Calculated properties

Compound	Symmetry	Case	Functional	Lattice thermal conductivity along c at 300 K by the Boltzmann equation in r2SCAN [W/(m K)]
rhombohedral Y3GaO6	R-3, no. 148	temperature: 300	r²SCAN	7.48
rhombohedral NaLaFe6Pt2Sb24	R-3, no. 148	temperature: 300	r²SCAN	3.16